Simulation summary

NbWSiP in #44 | PBEsol (remark: doubtful) | λe-ph 0.078 | conduction-electron mean free path at 300 K 30.29 nm
Hf₂Zr₂CN₃ in #25, in the unit cell of Hf₂Ti₂CN₃ | r2SCAN | λe-ph 0.539 | conduction-electron mean free path at 300 K 8.746 nm
rock-salt TiN, shear strain of +2.4% between the [001] and [110] directions | PBEsol | λe-ph 0.671 | conduction-electron mean free path at 300 K 4.370 nm
PtSi2 in Fm-3m | PBEsol | λe-ph 0.489 | conduction-electron mean free path at 300 K 8.250 nm